LaAgOTe in P4/nmm by r2SCAN+rVV10 -> total spin moment 0.00 μB per formula unit
Ba3Sr2Ge3 in Ima2 by r2SCAN -> total magnetization per formula unit 0.00 μB
ZnIn2Se4 in I-4 by optB86b-vdW -> total magnetic moment 0.00 μB/formula unit
KTiO(OH)₃ in R3̄, #148 by HSE06 -> net moment 0.00 μB/formula unit
Na₂ScTiS₄ in P2/m, #10 by PBEsol+U+SOC (remark: other calculations of this phase find no net moment) -> total spin moment per formula unit 1.00 μB
Fe₂PaVO₈ in I4̄m2, #119 by r2SCAN+U -> magnetic moment 0.00 μB per formula unit
ZnNiGeO₄ in P4₁22, #91 by r2SCAN+U -> total magnetization per formula unit 0.00 μB
ζ-Mn₂N by LDA (remark: other calculations of this phase find no net moment) -> total magnetic moment per formula unit 3.38 μB
MoCu₂Al in P6₃/mmc, #194 by HSE06 (remark: another spin order may be lower) -> net magnetic moment 1.47 μB/formula unit
LiCrTiO4 in Imma by r2SCAN -> magnetic moment 0.00 μB per formula unit
Ag₃SbTe₄ in C2/m, #12 by r2SCAN+rVV10 -> magnetic moment 0.00 μB/formula unit
B1 TbSb by PBE (remark: 4f moments left out) -> net moment 0.00 μB/formula unit
PtIn₂Se₅ in I4̄m2, #119 by r2SCAN -> total spin moment 0.00 μB per formula unit
Ag₂CdGeSe₄ in I4̄, #82 by r2SCAN -> net magnetic moment 0.00 μB per formula unit
Th₂Al in I4/mcm, #140 by r2SCAN -> total magnetic moment per formula unit 0.00 μB
Cs₂Cu₂MgI₆ in P2₁/m, #11 by r2SCAN+rVV10 -> magnetic moment 0.00 μB/formula unit
Lu6Ni2Sn in Immm by PBE -> total magnetization per formula unit 0.00 μB
Na2ZnH4 in I-4 by r2SCAN -> total magnetic moment 0.00 μB per formula unit
V₇Pt in Im3̄m, #229 by r2SCAN -> net moment 0.00 μB/formula unit
NbMoTe₂Se₂ in P6̄m2, #187 by rev-vdW-DF2 -> total spin moment 0.00 μB/formula unit
KTlTe₂ in I4̄, #82 by r2SCAN+rVV10 -> magnetic moment per formula unit 0.00 μB
GaTi3O6 in P-1 by r2SCAN+U (remark: the magnetic order is undecided) -> total magnetic moment 1.23 μB per formula unit
YCuTe₂ in P3m1, #156 by r2SCAN+rVV10 -> total spin moment 0.00 μB per formula unit
Rb₂Hg₃O₄ in Ibam, #72 by r2SCAN -> net magnetic moment 0.00 μB/formula unit
TiVO₃ in R3̄, #148 by r2SCAN+rVV10 -> total spin moment 0.00 μB/formula unit
Tl₂SiAs₂ in Ibam, #72 by r2SCAN+rVV10 -> total spin moment 0.00 μB per formula unit
Na₂Si₂O₅ in R32, #155 by r2SCAN -> net magnetic moment 0.00 μB per formula unit
NaAlS₂ in P4̄m2, #115 by r2SCAN+rVV10 -> magnetic moment per formula unit 0.00 μB
MnCo₅Ga₂ in I4/mmm, #139 by OFR2 -> net magnetic moment 9.44 μB per formula unit
Sr₃Al₂TiO₉ in P3̄m1, #164 by r2SCAN -> magnetic moment 1.99 μB per formula unit
KCdAs in P4/nmm, #129 by r2SCAN -> total spin moment 0.00 μB per formula unit
Mn3NiSb3As5 in Pm by AM05 (remark: not the ground state) -> total spin moment 2.20 μB per formula unit